DFT results

Task: estimate the SevenNet-l3i5 (machine-learned potential) result for Ti4SnTe8 in F-43m.
Answer: unit-cell volume (52 atoms) 1529 Å³

Task: estimate the PBE result for Sc2Ni2Sn in P4/mbm, #127.
Answer: unit cell volume (Z = 2) 170.9 Å³

Task: estimate the PBE result for V4FeSi in P4/mcc, #124.
Answer: unit-cell volume 157.9 Å³ and number of formula units Z 2

Task: estimate the PBE result for In3Ga3P5As in P1.
Answer: cell volume (12 atoms) 287.7 Å³ and volume per atom 23.97 Å³